Compound & Space group & Functional & Result \\
\hline
V$_5$Co$_8$ & R$\bar{3}$m & DFT-PBEsol & net moment m per formula unit 2.03 μB \\
Ga$_2$Si$_4$O$_{11}$ & P$\bar{1}$ & r²SCAN+rVV10 & total spin moment 0.00 μB per formula unit \\
double perovskite Cs$_2$NaInF$_6$ & - & DFT (r2SCAN) & total magnetic moment 0.00 μB/formula unit \\
beta-silicon nitride & P6$_3$/m & DFT (r2SCAN) & magnetic moment 0.00 μB/formula unit \\